[r2SCAN meta-GGA] monoclinic SnSi₃ in #8: volume of the unit cell = 374.2 Å³, number of formula units Z = 4
[r2SCAN+rVV10] monoclinic MgSiTe₃ in #12: unit cell volume = 695.2 Å³, number of formula units Z = 4, volume per atom = 34.76 Å³
[r2SCAN+rVV10] orthorhombic SrBaOTe in #63: volume of the unit cell = 485.8 Å³, number of atoms in the cell = 16
[SCAN+rVV10] rhombohedral Pt₃STe₄Se in #146: cell volume V (hexagonal axes, 27 atoms) = 611.2 Å³
[HSE06 hybrid DFT] orthorhombic titanyl sulfate (TiO(SO₄)) in #62: unit cell volume (28 atoms) = 382.5 Å³
[r2SCAN meta-GGA] orthorhombic LiCs₂H₃ in #63: volume of the unit cell (24 atoms) = 582.0 Å³
[N12] tetragonal Al₄Ga₃Ba in #123: volume of the unit cell = 160.6 Å³, number of atoms in the cell = 8
[r2SCAN meta-GGA] tetragonal Pd₂SrSi₂ in #139: conventional cell volume = 185.3 Å³, number of formula units Z = 2
[SevenNet-l3i5 (machine-learned potential)] trigonal SnTlCsF₆ in #149: cell volume V (9 atoms) = 221.3 Å³
[PET-MAD-S 1.6 (machine-learned potential)] La8Au2Ag in C2/m: unit cell volume = 685.0 Å³, number of formula units Z = 2, volume per atom = 31.14 Å³
[rev-vdW-DF2] trigonal W₂SSe₃ in #156: volume of the unit cell (6 atoms) = 119.5 Å³, volume per atom = 19.91 Å³
[HSE06+D3] beta-gallium telluride: cell volume V = 228.6 Å³, number of atoms in the cell = 8
[PET-OMat-S (machine-learned potential)] monoclinic GaB₅As₆ in #8: conventional cell volume = 370.4 Å³, number of atoms in the cell = 24
[HSE06 hybrid DFT] orthorhombic Cu₂Si₂O₅ in #37: volume of the conventional unit cell = 572.8 Å³, number of formula units Z = 4
[r2SCAN+U+rVV10] triclinic Cr(NH₃)₂HP₂O₇·3H₂O in #2: unit cell volume (56 atoms) = 486.6 Å³
[r2SCAN meta-GGA] Fr2AgBiBr2Cl4 in I4/mmm: unit cell volume (20 atoms) = 672.9 Å³
[SevenNet-0 (machine-learned potential)] Ba2SrCaTe4 in Cmmm: unit cell volume = 638.3 Å³, number of formula units Z = 2
[BEEF-vdW] tetragonal CoSc₂Mg₂ in #139: unit-cell volume = 201.0 Å³, number of atoms in the cell = 10
[r2SCAN+rVV10] BaDyCuTe3 in Cmcm: cell volume (24 atoms) = 737.3 Å³, volume per atom = 30.72 Å³
[r2SCAN+rVV10] orthorhombic PdLa₂Se₃ in #62: unit-cell volume (24 atoms) = 594.5 Å³
[r2SCAN meta-GGA] monoclinic Pd₂Ni₂TiHf₂As₄ in #6: unit cell volume = 179.3 Å³, number of formula units Z = 1
[r2SCAN meta-GGA] cubic Ir₂Zr₃Y in #227: unit-cell volume (96 atoms) = 2070 Å³, volume per atom = 21.56 Å³
[PET-MAD-S 1.6 (machine-learned potential)] Hg5Se2Te3 in R3m: unit-cell volume (hexagonal axes) = 996.0 Å³, number of formula units Z = 3
[r2SCAN+rVV10] monoclinic Sc₄Te₄Se in #12: unit cell volume (Z = 2) = 469.8 Å³, volume per atom = 26.10 Å³
[r2SCAN meta-GGA] monoclinic Ga₅Pd₁₃ in #12: conventional cell volume (Z = 2) = 528.5 Å³, volume per atom = 14.68 Å³
[PET-MAD-S 1.6 (machine-learned potential)] rhombohedral Pb₄HgSSe₄ in #160: unit cell volume (hexagonal axes) = 1089 Å³, number of atoms in the cell = 30, volume per atom = 36.29 Å³
[r2SCAN meta-GGA] orthorhombic IrMg₂Ca in #63: cell volume = 352.6 Å³, number of atoms in the cell = 16
[r2SCAN meta-GGA] cubic PbRuNbLi in #216: unit cell volume = 261.1 Å³, number of formula units Z = 4, volume per atom = 16.32 Å³
[SevenNet-l3i5 (machine-learned potential)] PbFe2ZrO6 in R3: unit cell volume (hexagonal axes, 30 atoms) = 377.3 Å³
[DFT (PBE)] SiPdGe in P31m: unit cell volume = 151.1 Å³, number of formula units Z = 3
[PET-OMat-S (machine-learned potential)] tetragonal CaBa₂N₂ in #139: unit-cell volume = 268.1 Å³, number of atoms in the cell = 10
[rev-vdW-DF2] orthorhombic W₃NbS₈ in #25: volume of the conventional unit cell (Z = 1) = 218.4 Å³